crystal  symmetry  system  functional  remark  result
ThCoSn  P-62m  (0001) surface, ending in Th3Co over Co2Sn3 and, on the other side, ending in Co2Sn3 over Th3Co  DFT-r2SCAN  -  mean surface energy 1.67 J/m²; mean tensile surface stress averaged over directions 2.4 N/m
Sc4ZnGa3  Pmm2, #25  -  DFT-r2SCAN  -  nearest neighbours (Zn–Ga) 2.58 Å; nearest neighbours (Ga–Ga) 2.60 Å; nearest neighbours (Sc–Ga) 2.84 Å; nearest neighbours (Sc–Zn) 2.84 Å
AcRu2Ge2  I4/mmm, #139  (103) slab  DFT-PBEsol  -  work function 3.93 eV
Hf24Si15Sb  Imm2, #44  single antimony impurity atom  DFT-r2SCAN  -  heat of solution of the dopant -0.22 eV; heat of solution of the dopant at saturation 0.52 eV; change of volume by one atom of the dopant 10.0 Å³; binding energy of the dopant with a vacancy 0.80 eV
La4MnOS6  P63mc  -  DFT-r2SCAN  -  rms displacement along one axis at 298 K (La) 0.118 Å; rms displacement along one axis at 298 K (Mn) 0.125 Å; rms displacement along one axis at 298 K (O) 0.091 Å; rms displacement along one axis at 298 K (S) 0.115 Å
IrBr2Cl2  P2/m, #10  -  r2SCAN+rVV10  -  electrons per atom (filled shells, Ir 5d) 7.3; band centre from the Fermi level (filled shells, Ir 5d) -3.08 eV; electrons per atom (filled shells, Br 4p) 5.1; band centre from the Fermi level (filled shells, Br 4p) -2.81 eV; electrons per atom (filled shells, Cl 3p) 5.3; band centre from the Fermi level (filled shells, Cl 3p) -3.12 eV
CaPdAl11  C2/m, #12  -  DFT-r2SCAN  -  volume 17.2 Å³/atom
CdZnSn2Sb4  I-4, #82  at 600 K  r2SCAN+rVV10  -  median free path (heat carriers) 79 nm; median speed (heat carriers) 1.8 km/s; median lifetime (heat carriers) 40 ps
CuGa5Te8  C2  -  r2SCAN+rVV10  -  elastic constant (C44) 30.8 GPa; elastic constant (C55) 14.9 GPa; elastic constant (C66) 30.7 GPa; elastic constant (C15) -0.1 GPa; elastic constant (C25) 0.0 GPa; elastic constant (C35) 0.0 GPa
V2AlC (0001) deposited on TlInS2 (0001)  -  -  r2SCAN+rVV10 with HSE06 band edges  this method failed a lab check: a barrier's change between two metals on one substrate  electron barrier 0.28 eV; hole barrier 0.50 eV
La2O2Se  P-3m1  V on La's site  r2SCAN with HSE06 band edges  -  transition level above valence band (+2/+1) 1.12 eV; transition level below conduction band (+2/+1) 2.26 eV; transition level above valence band (+1/0) 1.63 eV; transition level below conduction band (+1/0) 1.75 eV; transition level above valence band (0/-1) 2.20 eV; transition level below conduction band (0/-1) 1.18 eV
GdMnRuGe2  I-4m2  -  DFT-PBEsol  not the ground state  net magnetic moment 1.94 μB/atom